First-principles data

Formula; Symmetry; System; Functional; Result
Ba₂CaO₆Se; No. 225; negative charge carriers (e⁻); HSE06 with spin–orbit coupling; "maximum power factor divided by relaxation time at 300 K 4.7 ×10¹⁰ W/(m K² s); maximum power factor divided by relaxation time at 600 K 14 ×10¹⁰ W/(m K² s); maximum power factor divided by relaxation time at 900 K 25 ×10¹⁰ W/(m K² s)"
C₁₀H₁₄O₂; No. 14; -; r²SCAN+rVV10; formation energy from the elements -0.21 eV per atom
Ce₂Ge₃Li₂; No. 63; -; DFT (r2SCAN); "ħω_p (intraband, unscreened) 1.34 eV; minimum unscreened ħω_p over polarizations 0.91 eV; energy of the lowest-lying plasmon 14.38 eV; solar-weighted absorptance of an optically thick sample 54 %; T_vis of a 10 nm film 26 %; width of the energy range where the principal components of Re ε differ in sign 0.00 eV"
Rb2CrO4; Pnma; (100) surface, ending in Rb over O, from the bulk band edges; DFT (r2SCAN); surface electron affinity 2.41 eV
CaO₆Pb₂Ti; No. 216; -; DFT (r2SCAN); cell volume per atom 13.3 Å³/atom
Ba₃O₉SrTa₂; No. 164; -; r²SCAN+D3(BJ)-ATM; "min. optical phonon freq. at Γ (imag. as negative) -92.61 cm-1; ⟨ε∞⟩ 4.115; directionally averaged long-wavelength refractive index 2.029; refractive index difference ne − no -0.051"
HKNaP; No. 156; -1.5% uniaxial strain along [11-20]; BEEF-vdW; cell volume per atom 24.1 Å³/atom
IrY; No. 62; -; DFT (r2SCAN); "4d-projected local density of states at the Fermi level per eV per yttrium atom 0.12; 5d-projected local density of states at the Fermi level per eV per iridium atom 0.26"